| Crystal | Space group | Case | Method | Remark | Result | experiment |
|---|---|---|---|---|---|---|
| hexagonal Zn3Pd5Sr4 | #187 | - | r2SCAN | - | ΔHf -0.56 eV/atom | - |
| LiCaAs | Pnma | - | r2SCAN+rVV10 | - | atomic volume 20.2 Å^3/atom | - |
| GeW19O60 | P1 | - | r2SCAN+U | - | calculated density 7.06 g/cm³; decomposition energy (negative if stable) 38 meV/atom | - |
| tetragonal EuLa2S4 | #122 | - | r2SCAN | - | per-axis rms displacement of La atoms from equilibrium at 298 K 0.085 Å; per-axis rms displacement of Eu atoms from equilibrium at 298 K 0.092 Å; per-axis rms displacement of S atoms from equilibrium at 298 K 0.091 Å | - |
| ZB InP | - | Be–vacancy complex (Be_{In}–V_{In}) | HSE06 | Be_In–v_In(0) can rearrange into a lower defect; the host may rearrange around Be_In–v_In(0); Be_In–v_In can rearrange into a lower defect; v_In can rearrange into a lower defect | complex binding energy for Fermi level in the middle of the gap (positive if bound) 1.27 eV | - |
| PtSBr2 | P21/m | +2% biaxial strain in the (100) plane | HISS | - | computed band gap Eg 2.46 eV | - |
| monoclinic TbPmK2Se4 | #10 | - | HSE06 | 4f levels left out | computed band gap Eg 2.64 eV | - |
| monoclinic SnPtS4 | #12 | - | r2SCAN + SOC | - | S (undoped, highest-σ direction, 900 K) -327 μV/K; zero-doping Seebeck coefficient at 900 K in the second most conductive principal direction 478 μV/K; thermopower S at 900 K (undoped, direction of third-highest electrical conductivity) 116 μV/K | - |
| orthorhombic Hf3B3C | #63 | - | r2SCAN | - | ρ × λ (worst axis) 34.0 ×10⁻¹⁶ Ω m² | - |
| orthorhombic Na2SiP2 | #72 | - | HSE06 | - | computed Eg^dir 2.02 eV | - |
| monoclinic Ga2Ca2GeO7 | #4 | - | r2SCAN | - | electron Fröhlich coupling constant 2.92; polaron binding energy E_pol (electron) 136 meV; electron effective mass including polaronic renormalisation 0.74 m0; αh 10.7; average longitudinal optical (LO) phonon energy 45 meV | - |
| Ca2Cu4ZnGe3 | P-4m2 | - | r2SCAN | - | plasma frequency ωp 5.34 eV; √⟨v_F²⟩ 6.97 ×10⁵ m/s; resistivity–mean free path product (ρλ) 12.8 ×10⁻¹⁶ Ω m²; lowest plasma frequency ωp 4.84 eV; ħω_p (max) 5.57 eV; figure of merit ρλ along the optimal transport axis 11.4 ×10⁻¹⁶ Ω m² | - |
| zinc-blende GeC | F-43m | no spin | r2SCAN | - | ΔHf 0.39 eV/atom | - |
| cubic Tl2TeCl6 | #225 | - | r2SCAN+rVV10 shifted to the HSE06 gap | - | static refractive index n(0) 2.22; ε∞ 4.91; real part of the complex refractive index at 589 nm 2.34; νd 12; direct-transition absorption onset at α = 1 × 10⁴ cm⁻¹ 3.36 eV; computed E_onset − Eg 0.26 eV | - |
| tetragonal ZnCu2F8 | #124 | - | r2SCAN | - | electron effective mass in the ab plane 6.5 m0; c-axis electron effective mass 1.4 m0 | - |
| rhombohedral Zr2Mg3 | #166 | Ti on the Zr site (Ti_{Zr}), site fraction 1/14 | HISS | - | N(E) within ~0.4 eV of EF 0.489 states/eV per atom | - |
| Sr2Ir2CuSi3 | Amm2 | - | r2SCAN | - | mean net atomic charge of Sr from Bader analysis 1.36 e; mean net atomic charge of Ir from Bader analysis -1.39 e; mean net atomic charge of Cu from Bader analysis -0.51 e; mean net atomic charge of Si from Bader analysis 0.19 e | - |
| tetragonal ScCeSb | #139 | - | r2SCAN+rVV10 | - | Sc-site Vzz -1.57 ×10²¹ V/m²; electric field gradient asymmetry η at the scandium nucleus 0.38; magnitude of the Sc quadrupole coupling constant 8.35 MHz; highest NQR transition frequency for Sc 1.76 MHz; Sb-site Vzz 0.92 ×10²¹ V/m²; electric field gradient asymmetry η at the antimony nucleus 0.00 | - |
| monoclinic InSbSe4 | #10 | at T = 600 K | r2SCAN+rVV10 | - | median group velocity of heat-carrying phonons along the direction of lowest thermal conductivity 1.1 km/s; median τph (heat carriers, lowest-κ direction) 21 ps | - |
| SnGeO2 | P4/nmm | +2% uniaxial strain along [100], other dimensions held | rev-vdW-DF2 | - | lowest Γ-point phonon frequency excluding acoustic modes (imaginary reported as negative) -60.77 1/cm | - |
| trigonal Pt2BaO6 | #162 | - | r2SCAN | - | C11 182 GPa; C12 109 GPa; C13 60.1 GPa; C33 106 GPa; C44 33.2 GPa; C15 13.0 GPa | - |
| orthorhombic AlCrSi | #43 | - | r2SCAN | - | intensity reflection coefficient at 450 nm 42 %; intensity reflection coefficient at 550 nm 42 %; intensity reflection coefficient at 633 nm 45 %; intensity reflection coefficient at 650 nm 45 % | - |
| orthorhombic HfCrLiS4 | #74 | - | r2SCAN | - | spacing between the uppermost valence band and the next one of like spin 0.00 eV | - |
| In (101) bonded to CaF2 (111) | - | - | r2SCAN+rVV10 | this method failed a lab check: a work of adhesion's change between two substrates | ideal work of separation 0.29 J/m^2; work of adhesion (lesser of the work of separation and twice the metal surface energy) 0.29 J/m^2; angle of contact 117 ° | - |
| CsScCdBr6 | P312 | - | LDA | - | ΔHf -1.75 eV/atom | - |
| amorphous Ge35Te42.9Se22.1 | - | - | a learned potential | - | mass density (ρ) 4.954 g/cm³; total atomic number density 30.56 atoms/nm³; mean coordination number (MCN) 2.755 | - |
| tetragonal HfSiO4 | #141 | Sn on the Hf site (Sn_{Hf}), site fraction 1/6 | HSE06 | - | computed width of the largest electronic gap close to EF 5.180 eV; computed occupied-unoccupied gap 5.180 eV | undoped HfSiO4 (amorphous): band gap 6.0 eV |
| monoclinic MnB2O4 | #15 | at T = 300 K | r2SCAN+U | - | median free path of the heat carriers 16 nm; median group velocity of heat-carrying phonons 4.0 km/s; τ_median of heat-conducting phonons 4.0 ps | - |
| hexagonal Ni5Ca | #191 | - | PBEsol+DMFT at 600 K with a fixed double counting, paramagnetic | - | DMFT-calculated electronic gap of the paramagnet 0.0 eV; correlation-induced mass enhancement calculated with DMFT 1.88; DMFT electronic specific heat coefficient per formula unit 42.5 mJ/(mol K²); highest DMFT-calculated instantaneous local moment along the quantization axis 1.01 μB; maximum persistent local moment μ_loc (one Cartesian component, paramagnetic DMFT) 0.28 μB | - |
| orthorhombic TiHfAs2Te2 | #44 | - | r2SCAN | - | volume-normalized absorption cross section of a small nanosphere in water (400–700 nm) 11 μm²/μm³; volume-normalized absorption cross section of a small nanosphere in water (700–1350 nm) 4.1 μm²/μm³ | - |
| Au (001) bonded to NiSi (011) | - | - | r2SCAN+rVV10 | - | ideal work of separation 2.59 J/m^2; work of adhesion (lesser of the work of separation and twice the metal surface energy) 2.59 J/m^2; angle of contact 30 °; separation between the metal and substrate slabs 1.74 Å | - |
| BaHgS2 | Pmc21 | - | r2SCAN | signs depend on the cell's orientation | SHG coefficient d33 -21.5 pm/V; SHG coefficient d32 -8.64 pm/V; SHG coefficient d31 -5.51 pm/V | - |